formula & space group & method & remark & result \\
\hline
glassy 84HfO₂·16ZrO₂ & - & r2SCAN+rVV10 & a learned potential made the glass; this method failed its lab check; its conductivities tend to be low & harmonic (Allen-Feldman) thermal conductivity at 600 K 1.03 W/(m·K) \\
La₄Te₂SeS & P2/m & r2SCAN+rVV10 & - & theoretical band gap E_g 0.00 eV \\
YAgMo2O8 & I-4m2 & r2SCAN shifted to the HSE06 gap & - & zero-frequency electronic refractive index 2.05; high-frequency relative permittivity 4.21; RI at 589 nm 2.11; static electronic birefringence 0.080; Δn(589 nm) 0.084; Abbe no. 25 \\
Ba₂SrO₃ & Immm & r²SCAN & - & bulk modulus divided by modulus of rigidity 1.89; longitudinal elastic wave velocity (v_l) 4.88 km s⁻¹; v_t 2.72 km s⁻¹; average sound speed v_avg 3.02 km s⁻¹; Debye temperature θ_D 332 K; minimum lattice thermal conductivity 0.78 W/(m·K) \\